DFT results

r²SCAN+rVV10 predicts that CaSn3Te4 (space group No. 221) has a volume of the unit cell of 255.7 Å³, a number of atoms in the cell of 8 and a volume per atom of 31.96 Å³.
DFT-r2SCAN predicts that LuNi2P2 (space group No. 164) has a volume of the unit cell of 75.16 Å³ and a number of atoms in the cell of 5.
DFT-r2SCAN predicts that CsBeSiH5 (space group C2/m) has a volume of the unit cell (Z = 4) of 578.2 Å³ and a volume per atom of 18.07 Å³.
DFT-PBEsol gives CdAlSbTe (space group R3m) a volume of the unit cell (hexagonal axes) of 376.9 Å³ and a number of atoms in the cell of 12.
r²SCAN+D3(BJ) gives Mg2Se3TeZn2 (space group No. 8) a volume of the unit cell of 409.6 Å³ and a number of formula units Z of 2.
SevenNet-0 (machine-learned potential) gives MoP3TaW (space group No. 146) a volume of the unit cell (hexagonal axes, 18 atoms) of 269.2 Å³.
DFT-r2SCAN gives TaSb3O8 (space group Pc) a volume of the unit cell (Z = 2) of 319.9 Å³ and a volume per atom of 13.33 Å³.
r²SCANh predicts that Ta3O8 (space group Pmma) has a volume of the unit cell of 587.0 Å³ and a number of atoms in the cell of 44.